Li4RhH6 [R-3c] was studied in r2SCAN, where its hydrogen electric field gradient (V_zz) equals 0.71 ×10²¹ V/m², its H quadrupolar asymmetry parameter η_Q equals 0.11, its abs(C_Q) for H equals 0.049 MHz and its highest H NQR frequency equals 0.038 MHz.
Within r2SCAN, GaZn2Zr2 [P4/mbm, #127] is found to have a zirconium electric field gradient (V_zz) of -10.3 ×10²¹ V/m², a Zr quadrupolar asymmetry parameter η_Q of 0.37, an abs(C_Q) for Zr of 43.8 MHz, a highest Zr NQR frequency of 12.8 MHz, a zinc electric field gradient (V_zz) of -5.39 ×10²¹ V/m² and a Zn quadrupolar asymmetry parameter η_Q of 0.73.
CdCeRbSe3 [Cmcm, #63] was studied in r2SCAN+rVV10, where its rubidium electric field gradient (V_zz) equals -0.55 ×10²¹ V/m², its Rb quadrupolar asymmetry parameter η_Q equals 0.13, its abs(C_Q) for Rb equals 1.77 MHz, its highest Rb NQR frequency equals 0.885 MHz, its cadmium electric field gradient (V_zz) equals -7.32 ×10²¹ V/m² and its Cd quadrupolar asymmetry parameter η_Q equals 0.05.
Within r2SCAN, tetra-auricupride (AuCu) is found to have a copper electric field gradient (V_zz) of -0.79 ×10²¹ V/m², a Cu quadrupolar asymmetry parameter η_Q of 0.00, an abs(C_Q) for Cu of 4.18 MHz and a highest Cu NQR frequency of 2.09 MHz.
Within r2SCAN+rVV10, BrCl3MgTl2 [Immm, #71] is found to have a thallium electric field gradient (V_zz) of -6.50 ×10²¹ V/m², a Tl quadrupolar asymmetry parameter η_Q of 0.59, a magnesium electric field gradient (V_zz) of 0.68 ×10²¹ V/m², a Mg quadrupolar asymmetry parameter η_Q of 0.72, an abs(C_Q) for Mg of 3.25 MHz and a highest Mg NQR frequency of 0.900 MHz.
MnFeGe [P-3m1] was studied in r2SCAN, where its iron electric field gradient (V_zz) equals 6.32 ×10²¹ V/m², its Fe quadrupolar asymmetry parameter η_Q equals 0.00, its germanium electric field gradient (V_zz) equals 6.36 ×10²¹ V/m², its Ge quadrupolar asymmetry parameter η_Q equals 0.00, its abs(C_Q) for Ge equals 30.1 MHz and its highest Ge NQR frequency equals 5.02 MHz.
C16H14Cl2Mo2N6O5 [P-1, #2] was studied in r2SCAN+rVV10, where its molybdenum electric field gradient (V_zz) equals -10.3 ×10²¹ V/m², its Mo quadrupolar asymmetry parameter η_Q equals 0.82, its abs(C_Q) for Mo equals 5.50 MHz, its highest Mo NQR frequency equals 1.50 MHz, its chlorine electric field gradient (V_zz) equals 14.2 ×10²¹ V/m² and its Cl quadrupolar asymmetry parameter η_Q equals 0.18.
fresnoite-type Ba2Ge2O8Ti [P4bm, #100] was studied in r2SCAN, where its barium electric field gradient (V_zz) equals -15.7 ×10²¹ V/m², its Ba quadrupolar asymmetry parameter η_Q equals 0.32, its abs(C_Q) for Ba equals 89.9 MHz, its highest Ba NQR frequency equals 45.7 MHz, its titanium electric field gradient (V_zz) equals 0.99 ×10²¹ V/m² and its Ti quadrupolar asymmetry parameter η_Q equals 0.00.
RePOCl8 [Pnma] was studied in r2SCAN+rVV10, where its rhenium electric field gradient (V_zz) equals -27.6 ×10²¹ V/m², its Re quadrupolar asymmetry parameter η_Q equals 0.73, its abs(C_Q) for Re equals 1296 MHz, its highest Re NQR frequency equals 359 MHz, its phosphorus electric field gradient (V_zz) equals -4.46 ×10²¹ V/m² and its P quadrupolar asymmetry parameter η_Q equals 0.12.
Within r2SCAN, Cl2O2U [Pnma, #62] is found to have a uranium electric field gradient (V_zz) of 67.5 ×10²¹ V/m², a U quadrupolar asymmetry parameter η_Q of 0.04, a chlorine electric field gradient (V_zz) of -7.67 ×10²¹ V/m², a Cl quadrupolar asymmetry parameter η_Q of 0.73, an abs(C_Q) for Cl of 15.1 MHz and a highest Cl NQR frequency of 8.21 MHz.
Within r2SCAN, Co4Ge4Y3 [Immm, #71] is found to have a cobalt electric field gradient (V_zz) of -5.73 ×10²¹ V/m², a Co quadrupolar asymmetry parameter η_Q of 0.80, an abs(C_Q) for Co of 58.2 MHz and a highest Co NQR frequency of 11.6 MHz.
Within r2SCAN, Ti2VSbN [Cmcm] is found to have a titanium electric field gradient (V_zz) of 1.24 ×10²¹ V/m², a Ti quadrupolar asymmetry parameter η_Q of 0.20, an abs(C_Q) for Ti of 7.43 MHz, a highest Ti NQR frequency of 1.59 MHz, a vanadium electric field gradient (V_zz) of -4.87 ×10²¹ V/m² and a V quadrupolar asymmetry parameter η_Q of 0.05.
Y3NiAg2In3 [P-62m] was studied in r2SCAN, where its yttrium electric field gradient (V_zz) equals -1.85 ×10²¹ V/m², its Y quadrupolar asymmetry parameter η_Q equals 0.42, its nickel electric field gradient (V_zz) equals 2.83 ×10²¹ V/m², its Ni quadrupolar asymmetry parameter η_Q equals 0.00, its abs(C_Q) for Ni equals 11.1 MHz and its highest Ni NQR frequency equals 5.54 MHz.
Ba2Mg3Pt2 [C2/m, #12] was studied in r2SCAN, where its barium electric field gradient (V_zz) equals -11.4 ×10²¹ V/m², its Ba quadrupolar asymmetry parameter η_Q equals 0.37, its abs(C_Q) for Ba equals 65.3 MHz and its highest Ba NQR frequency equals 33.4 MHz.
MgOY2Zr [P4/mmm, #123] was studied in r2SCAN, where its yttrium electric field gradient (V_zz) equals 3.48 ×10²¹ V/m², its Y quadrupolar asymmetry parameter η_Q equals 0.56, its magnesium electric field gradient (V_zz) equals -0.09 ×10²¹ V/m², its Mg quadrupolar asymmetry parameter η_Q equals 0.00, its abs(C_Q) for Mg equals 0.456 MHz and its highest Mg NQR frequency equals 0.137 MHz.
Within r2SCAN+rVV10, CsI4PdRb [Pmmm, #47] is found to have a cesium electric field gradient (V_zz) of 2.54 ×10²¹ V/m², a Cs quadrupolar asymmetry parameter η_Q of 0.21, an abs(C_Q) for Cs of 0.210 MHz, a highest Cs NQR frequency of 0.045 MHz, a rubidium electric field gradient (V_zz) of -1.30 ×10²¹ V/m² and a Rb quadrupolar asymmetry parameter η_Q of 0.80.